DFT results

Sc2CBr2 in P-3m1; r2SCAN+rVV10 shifted to the HSE06 gap; calculated absorption onset relative to the band gap: 0.53 eV; lowest photon energy with direct absorption coefficient α_dir ≥ 10 μm⁻¹: 2.04 eV; direct contribution to the absorption coefficient at 589 nm: 20 per μm; theoretical maximum power conversion efficiency of a 0.5 μm thick solar cell from direct absorption: 15.4 %
CoVSe3 in Ama2; r2SCAN+rVV10 shifted to the HSE06 gap; calculated absorption onset relative to the band gap: 0.00 eV; lowest photon energy with direct absorption coefficient α_dir ≥ 10 μm⁻¹: 1.00 eV; direct contribution to the absorption coefficient at 589 nm: 44 per μm; theoretical maximum power conversion efficiency of a 0.5 μm thick solar cell from direct absorption: 31.1 %
AlCrW₂O₈ in P2/c, No. 13; r2SCAN+U shifted to the HSE06 gap; calculated absorption onset relative to the band gap: 0.05 eV; lowest photon energy with direct absorption coefficient α_dir ≥ 10 μm⁻¹: 3.17 eV; direct contribution to the absorption coefficient at 589 nm: 4.9 per μm; theoretical maximum power conversion efficiency of a 0.5 μm thick solar cell from direct absorption: 30.8 %
Tl₃NbSe₃S in R3m, No. 160; r2SCAN shifted to the HSE06 gap + spin-orbit coupling; calculated absorption onset relative to the band gap: 0.20 eV; lowest photon energy with direct absorption coefficient α_dir ≥ 10 μm⁻¹: 2.77 eV; direct contribution to the absorption coefficient at 589 nm: 0.00 per μm; theoretical maximum power conversion efficiency of a 0.5 μm thick solar cell from direct absorption: 12.6 %